DFT results

| Crystal | Space group | Theory | Superconducting gap without 4f moments [meV] | London penetration depth without 4f moments [nm] | Coherence length without 4f moments [nm] | Sommerfeld coefficient with phonon enhancement [mJ/(K² mol of formula units)] | States of both spins at Fermi level [per eV per atom] | Plasma energy [eV] |
|---|---|---|---|---|---|---|---|---|
| orthorhombic DyPt2Si | Pnma, orthorhombic | DFT (r2SCAN) | 0.098 | 85 | 530 | 5.4 | 0.39 | 2.8 |